Calculated properties

At the r2SCAN level, α-quartz silica shows a unit cell volume (Z = 3) of 113.9 Å³ and a volume per atom of 12.66 Å³.
According to r2SCAN, bismuth niobate in I$\bar{4}$m2, #119 has a unit cell volume (12 atoms) of 189.0 Å³.
According to r2SCAN+rVV10, Zn2TeSe in P-4m2 has a unit cell volume of 100.8 Å³ and a number of atoms in the cell of 4.
At the PBE level, Al$_{4}$P$_{3}$As in Cm, #8 shows a unit cell volume of 344.0 Å³ and a number of atoms in the cell of 16.
According to r2SCAN, Ta$_{4}$Si in P$\bar{1}$, #2 has a unit cell volume of 1374 Å³ and a number of atoms in the cell of 80.
According to r2SCAN+D3(BJ), Li$_{2}$BaTe$_{2}$ in P$\bar{3}$m1, #164 has a unit cell volume of 154.9 Å³ and a number of formula units Z of 1.
According to Stillinger-Weber (force field), Hg$_{8}$Se$_{2}$Te$_{3}$S$_{3}$ in Pm, #6 has a unit cell volume (16 atoms) of 461.5 Å³.
At the SevenNet-l3i5 (machine-learned potential) level, PdPt$_{3}$Ge$_{2}$Si$_{2}$ in Pm, #6 shows a unit cell volume (8 atoms) of 129.3 Å³ and a volume per atom of 16.17 Å³.
At the PBEsol level, Ba2YScSe5 in Cmc21 shows a unit cell volume (36 atoms) of 1021 Å³.
At the r2SCAN level, MnPt$_{5}$Sn in P4/mmm, #123 shows a unit cell volume of 117.9 Å³ and a number of formula units Z of 1.
At the r2SCAN+D3(BJ) level, C18H8N4O2 in P21/c shows a unit cell volume of 617.6 Å³ and a number of atoms in the cell of 64.
At the PBE+D3(BJ) level, MgCdCl4 in P2/c shows a unit cell volume of 281.1 Å³, a number of atoms in the cell of 12 and a volume per atom of 23.43 Å³.